- Sr2Ni(SeO3)3 (P-1): r2SCAN+U rms atomic displacement of strontium per Cartesian direction at 298 K 0.101 Å, rms atomic displacement of nickel per Cartesian direction at 298 K 0.090 Å, rms atomic displacement of selenium per Cartesian direction at 298 K 0.092 Å, rms atomic displacement of oxygen per Cartesian direction at 298 K 0.120 Å
- titanium aluminide (101) coating on C-ended Ti₃AlC(001): r2SCAN+rVV10 interface separation energy 3.43 J/m2, interfacial work of adhesion (bounded above by 2γ of the metal) 3.43 J/m2, Young contact angle θY 48 deg, metal–substrate distance 1.96 Å
- (NH₄)₂Mg₃(HPO₄)₄·8H₂O (P1̄): r2SCAN+rVV10 me* 0.51 mₑ
- BaMnSn₂Br₈ (P1̄): DFT-HSE06 largest sphere-integrated Mn moment magnitude 4.54 μ_B
- Bi₂MnSe₄ (C2/m): r2SCAN+rVV10 electron effective mass along b 0.17 mₑ, me* (4° from [001]) 0.38 mₑ, conduction-band effective mass 4° off the bc-plane normal 0.93 mₑ
- NaCo(SO₄)₂ (C2/m): r2SCAN+U average on-site plus induced spin moment μs per Co 4 μ_B
- Y₃Ir₅B₂ (P4/mbm): DFT-r2SCAN calculated bandgap energy 0.0 eV
- MnNiPtGa (F4̄3m): DFT-r2SCAN magnetic polarization J 1.01 T, electron spin polarisation at εF -50 %
- Zn2PN3 (Cmc21), on the r2SCAN structure: DD-RSH-CAM with spin-orbit coupling calculated minimum direct band gap 5.66 eV
- orthorhombic yttrium fluoride (010)/tetragonal zirconia(100) junction: r2SCAN+rVV10 with HSE06 band edges valence band step from ZrO₂ to YF₃ -2.22 eV, conduction band step from ZrO₂ to YF₃ 2.41 eV
- RbAg₂CrCl₈ (P1̄): r2SCAN+U+rVV10 energy separation to the next valence band of the same spin 0.13 eV
- Sr3Ti2ZrO9 (P-3m1), -2.4% biaxial strain in the (0001) plane: G0W0+BSE binding energy Eb of the lowest-energy direct exciton 0.517 eV, energy of the first bright exciton 4.009 eV, BSE refractive index at 589 nm 2.224